HSE06 with spin–orbit coupling predicts that beta-GeN2Sr2 has a undoped conductivity over relaxation time (300 K) of 3.6 ×10¹⁸ per Ω m s, a undoped conductivity over relaxation time (600 K) of 7.4 ×10¹⁸ per Ω m s and a undoped conductivity over relaxation time (900 K) of 11 ×10¹⁸ per Ω m s.
HSE predicts that Rb3KZn2Pb2 [Pm] (-2.25% biaxial strain in the (001) plane) has a computed smallest direct gap of 0.761 eV.
HSE gives P2Se [Pm] a computed least direct gap of 1.82 eV and a computed band gap with spin-orbit coupling of 1.38 eV.
r2SCAN+U predicts that Co3O8Te [P63mc, #186] has a mean on site force constant (Co) of 497 N/m, a mean on site force constant (Te) of 620 N/m and a mean on site force constant (O) of 267 N/m.
r2SCAN+rVV10 shifted to the HSE06 gap predicts that C4H7NO6 [P21/c, #14] has an onset of direct absorption at 1 per μm of 5.34 eV, a computed onset above band gap of 0.28 eV, an onset of direct absorption at 10 per μm of 6.45 eV, a direct absorption at 589 nm of 0.00 per μm and an efficiency of an ideal solar cell 0.5 μm thick by direct absorption of 0.0 %.
r2SCAN+U predicts that Ag3Cu2F7 [I4/mmm] has a field gradient Vzz (Cu) of 29.0 ×10²¹ V/m², a field gradient's asymmetry (Cu) of 0.00, a quadrupole coupling size (Cu) of 154 MHz and a highest NQR line (Cu) of 77.2 MHz.
r²SCAN gives BaO4PRb [Pnma, #62] a quadrupole coupling size (Ba) of 42.3 MHz, a highest NQR line (Ba) of 22.1 MHz, a field gradient Vzz (P) of 0.24 ×10²¹ V/m² and a field gradient's asymmetry (P) of 0.49.
HSE predicts that HfSnW [I4/mmm, #139] has a lowest optical phonon at the zone centre (negative if imaginary) of 70.89 cm⁻¹.